formula	symmetry	functional	result
orthorhombic Mg3Se2S	#71	r2SCAN	elastic constant (C11) 139 GPa; elastic constant (C12) 39.1 GPa; elastic constant (C13) 33.2 GPa; elastic constant (C22) 131 GPa; elastic constant (C23) 39.4 GPa; elastic constant (C33) 137 GPa
trigonal La2NF2	#164	r2SCAN+rVV10	resistivity times mean free path along worst axis 120 ×10⁻¹⁶ Ω m²